Computed values

When hexagonal La₇Pt₅In₆Ge₃ (space group P6̄, #174) is calculated with r²SCAN, the volume of the conventional unit cell is 516.8 Å³ and the number of atoms in the cell is 21.
We ran EAM (force field) on tetragonal TiNiCu₂ (space group P4/nmm, #129) (remark: doubtful: it relaxed to a cell whose proportions differ from the given one's by over 8%) and found that its volume of the conventional unit cell (8 atoms) is 106.5 Å³ and its volume per atom is 13.32 Å³.
When trigonal Cs₂Sb₂B₂O₇ (space group P3̄m1, #164) is calculated with r²SCAN, the volume of the conventional unit cell is 219.8 Å³ and the number of formula units Z is 1.
When triclinic zinc orthoborate (space group P1̄, #2) is calculated with r²SCAN, the volume of the conventional unit cell (Z = 4) is 508.2 Å³.
When InAu3Sn (space group Pmmn) is calculated with PET-MAD-S 1.6 (machine-learned potential), the volume of the conventional unit cell (10 atoms) is 212.8 Å³.
We ran r²SCAN on tetragonal NiRh₄Zn₂Ge (space group P4/mmm, #123) and found that its volume of the conventional unit cell (Z = 1) is 105.0 Å³ and its volume per atom is 13.13 Å³.
When rhombohedral LiAg (space group R3̄m, #166) is calculated with PBE+D4, the volume of the conventional unit cell (hexagonal axes) is 91.82 Å³, the number of atoms in the cell is 6 and the volume per atom is 15.30 Å³.
When HgMg5S4Se2 (space group Cm) is calculated with PET-OMAD-S (machine-learned potential), the volume of the conventional unit cell (24 atoms) is 578.0 Å³.
We ran HSE on tetragonal Ta₁₀CoRh (space group I4/mmm, #139) and found that its volume of the conventional unit cell is 408.0 Å³, its number of formula units Z is 2 and its volume per atom is 17.00 Å³.
When trigonal HfSeTe (space group P3m1, #156) is calculated with rVV10, the volume of the conventional unit cell (Z = 1) is 86.16 Å³.
When orthorhombic LiSi₂Sb₃ (space group Imm2, #44) is calculated with HISS, the volume of the conventional unit cell is 327.5 Å³ and the number of formula units Z is 2.
When Hg2SeTe (space group P3m1) is calculated with LDA, the volume of the conventional unit cell is 122.5 Å³ and the number of formula units Z is 1.
We ran EAM (force field) on tetragonal Co₄Cu₅ (space group I4/mmm, #139) and found that its volume of the conventional unit cell (18 atoms) is 206.6 Å³.
We ran MACE-MPA-0 (machine-learned potential) on monoclinic InAuAs₂ (space group C2/m, #12) and found that its volume of the conventional unit cell (Z = 2) is 186.7 Å³.
We ran GGA-PBEsol on Zr2PtAg (space group P4/mmm) and found that its volume of the conventional unit cell is 75.32 Å³ and its number of atoms in the cell is 4.
We ran r²SCAN on AgScSnO4 (space group I-4) and found that its volume of the conventional unit cell is 251.2 Å³ and its number of formula units Z is 2.
When hexagonal Zr₅Ge₃B (space group P6₃/mcm, #193) is calculated with r²SCAN, the volume of the conventional unit cell (Z = 2) is 324.5 Å³.
When orthorhombic Pr₄Mg₅Ge₆ (space group Cmc2₁, #36) is calculated with r²SCAN, the volume of the conventional unit cell is 1436 Å³ and the number of formula units Z is 4.
We ran r²SCAN on tetragonal Tb₄Pb₂C (space group I4/mmm, #139) and found that its volume of the conventional unit cell is 375.2 Å³ and its number of atoms in the cell is 14.
We ran PET-OMAD-S (machine-learned potential) on cubic BaSrHgPb (space group F4̄3m, #216) and found that its volume of the conventional unit cell is 546.2 Å³ and its number of atoms in the cell is 16.
We ran r²SCAN on tetragonal Zn₃S₂F₂ (space group I4̄m2, #119) and found that its volume of the conventional unit cell (28 atoms) is 471.5 Å³.
When PbSiO3 (space group P2/c) is calculated with HSE, the volume of the conventional unit cell is 919.2 Å³ and the number of atoms in the cell is 60.
We ran r2SCAN+U on NiAs2O6 (space group P-31m) and found that its volume of the conventional unit cell (Z = 1) is 87.84 Å³.
When trigonal Al₂InP₃ (space group P3m1, #156) is calculated with GGA-PBEsol, the volume of the conventional unit cell (Z = 1) is 132.0 Å³.